Calculated properties

1. trigonal Mg$_2$Al$_2$Te$_2$S$_3$ in P$\bar{3}$m1, trigonal: r²SCAN+rVV10 electron band mass 0.39 m0
2. LaAuIn in P-62m: r²SCAN unscreened plasma energy ħω_pl 2.8 eV, ⟨v_F²⟩^(1/2) 0.42 ×10⁶ m/s, logarithmic average phonon frequency ω$_{log}$ 8.8 meV, ħω̄_2 10 meV, λ⟨ω²⟩ 28 meV², phonon energy ħω where cumulative λ(ω) reaches λ/2 9.2 meV
3. orthorhombic digallium triselenide: HSE06+SOC σ$_{aa}$/τ at zero doping and T = 900 K 0.00042 ×10¹⁸ per Ω m s, relaxation-time-normalized electrical conductivity of the undoped crystal parallel to the b axis at 900 K 0.00017 ×10¹⁸ per Ω m s, intrinsic c-axis conductivity per unit relaxation time (σ$_c$/τ) at T = 900 K 0.00025 ×10¹⁸ per Ω m s
4. hexagonal Ag$_2$HfF$_6$ in P$\bar{6}$2m, hexagonal: r²SCAN α$_e$ 3.06, polaron binding energy for electrons 136 meV, electron polaron effective mass 1.0 m0, average LO phonon energy 42 meV
5. monoclinic Ta$_4$Pd$_3$Se$_{16}$ in C2/m, monoclinic: r²SCAN+rVV10 mean net atomic charge of Pd from Bader analysis 0.19 e, mean net atomic charge of Ta from Bader analysis 1.86 e, mean net atomic charge of Se from Bader analysis -0.50 e
6. hexagonal Nd$_3$CuSnS$_7$ in P6$_3$, hexagonal: r²SCAN electron band mass 1.10 m0
7. trigonal Sr$_2$TeCl$_2$ in P$\bar{3}$m1, trigonal: r²SCAN+rVV10 energy above the convex hull 16 meV/atom, atomisation energy per atom 4.36 eV atom⁻¹, theoretical density 3.93 g/cc, heat of formation with spin-orbit effects included -2.556 eV atom⁻¹
8. monoclinic Ba$_2$LaBiO$_6$ in C2/m, monoclinic, p-type conduction: HSE06+SOC maximum S²σ/τ at 300 K 28 ×10¹⁰ W/(m K² s), maximum S²σ/τ at 600 K 46 ×10¹⁰ W/(m K² s), maximum S²σ/τ at 900 K 54 ×10¹⁰ W/(m K² s)
9. tetragonal Fe$_2$NiIr$_5$ in I4/mmm, tetragonal: r²SCAN mean net atomic charge of Fe from Bader analysis 0.87 e, mean net atomic charge of Ni from Bader analysis 0.20 e, mean net atomic charge of Ir from Bader analysis -0.39 e
10. tetragonal Cd$_3$Se$_2$Te in I$\bar{4}$m2, tetragonal: PET-OMat-S+D3(BJ) (machine-learned potential) average κ$_L$ at 300 K 3.474 W/m·K, phonon thermal conductivity κ$_{ph}$ in the plane normal to c at 300 K 3.887 W/m·K, direction-averaged lattice contribution to the thermal conductivity at 300 K with every element isotopically pure 3.519 W/m·K
11. CaMoSe4 in I41/a, on the lattice of SrMoSe4: GW (G0W0@HSE06) calculated direct gap E$_g$,dir 1.388 eV
12. monoclinic LaAm$_2$N$_3$ in C2/m, monoclinic: HSE calculated single-spin-channel band gap 1.46 eV
13. Au2AgZn4 in R-3m, (10-11) surface, 11.1 Å film: r²SCAN+SOC workfunction 4.13 eV
14. RbVBr3 in P63/mmc, (10-10) surface, 19.0 Å film: HSEsol net magnetization 0.60 Bohr magnetons per atom
15. tetragonal CdZnTe$_2$ in P$\bar{4}$m2, tetragonal, lithium at the zinc position (Li$_{\mathrm{Zn}}$): r²SCAN+rVV10 with HSE06 band edges transition level ε(0/−) measured from the VBM 0.06 eV, transition level ε(0/−) measured down from the CBM 1.76 eV
16. hexagonal Rb$_6$MgO$_4$ in P6$_3$mc, hexagonal: r²SCAN electron band mass 0.53 m0
17. trigonal La$_9$In$_3$C$_2$ in P$\bar{3}$m1, trigonal: r²SCAN mean net atomic charge of La from Bader analysis 1.09 e, mean net atomic charge of In from Bader analysis -1.92 e, mean net atomic charge of C from Bader analysis -1.97 e
18. monoclinic Na$_3$LaY$_2$Se$_6$ in C2/m, monoclinic: r²SCAN+rVV10 elastic tensor component C$_{46}$ 5.4 GPa
19. Y4ScCu5 in P4/mmm: HSE12 calculated band-gap energy 0.00 eV
20. monoclinic TlZnAsO$_4$ in P2$_1$, monoclinic: r²SCAN elastic tensor component C$_{46}$ 1.1 GPa
21. rhombohedral TlTmTe$_2$ in R$\bar{3}$m, rhombohedral: HSE06+D3 (remark: 4f moments left out) net magnetization 0.00 Bohr magnetons per atom
22. Pm-3m LaPb3(100) on Pbca HfO2(001): r²SCAN+rVV10 shortest distance across the interface 2.37 angstrom, interface dipole Δ -1.08 eV
23. tetragonal Ti$_4$CrBi$_2$ in I4/mcm, tetragonal: r²SCAN+rVV10 incompressibility 76 GPa
24. orthorhombic Sc$_2$InN in Cmcm, orthorhombic: r²SCAN Sc 3d PDOS at E$_F$ (states/eV/Sc atom) 0.52, In 5s PDOS at E$_F$ (states/eV/In atom) 0.018, In 5p PDOS at E$_F$ (states/eV/In atom) 0.18, N 2p PDOS at E$_F$ (states/eV/N atom) 0.037
25. orthorhombic DyMoB$_4$ in Pbam, orthorhombic, electrons in the conduction band: r²SCAN+SOC (remark: The undoped crystal's own electrons and holes change the coefficient by 10 μV/K or more up to 10¹⁸ per cm³ at 300 K, up to 10²⁰ at 600 K and up to 10²⁰ at 900 K, and the second set's often at heavier doping and lower temperature too. Those values hang on the gap, and on giving electrons and holes the same relaxation time. r2SCAN usually makes a gap too narrow. In the DFT code and without spin-orbit coupling, HSE06 gives these bands a gap of 0.49 eV) maximum S²σ/τ at 300 K 25 ×10¹⁰ W/(m K² s), maximum S²σ/τ at 600 K 60 ×10¹⁰ W/(m K² s), maximum S²σ/τ at 900 K 80 ×10¹⁰ W/(m K² s)
26. monoclinic CsRbTl$_2$F$_4$ in P2/m, monoclinic: r²SCAN VB1–VB2 splitting 0.42 eV
27. monoclinic C$_{14}$H$_{14}$Cl$_2$N$_2$O$_4$ in P2$_1$, monoclinic: r²SCAN+rVV10 occupation n_2p per C atom 2.6, mean energy of the filled carbon 2p states measured from the valence band edge -4.98 eV, occupation n_1s per H atom 0.6, mean energy of the filled hydrogen 1s states measured from the valence band edge -5.75 eV, occupation n_2p per O atom 4.5, mean energy of the filled oxygen 2p states measured from the valence band edge -3.82 eV
28. orthorhombic HfTi$_4$In in Cmmm, orthorhombic: r²SCAN Ti–Ti nearest-neighbor distance 2.81 angstrom, distance between the nearest hafnium and titanium atoms 2.97 angstrom, distance between the nearest titanium and indium atoms 3.02 angstrom
29. orthorhombic InBiO$_4$ in Cmmm, orthorhombic, (010) surface plane, 10.6 Å film: r²SCAN conduction band minimum below the vacuum level 7.18 eV
30. monoclinic Rb$_3$GdF$_6$ in C2/m, monoclinic: r²SCAN average volume per atom 21.5 Å3/atom
31. orthorhombic Sr$_2$RuPtIn$_4$ in Amm2, orthorhombic: r²SCAN mean net atomic charge of Sr from Bader analysis 1.35 e, mean net atomic charge of Ru from Bader analysis -1.10 e, mean net atomic charge of Pt from Bader analysis -1.48 e, mean net atomic charge of In from Bader analysis -0.03 e
32. TiRhSi in Pnma, (012) surface: r²SCAN workfunction 4.16 eV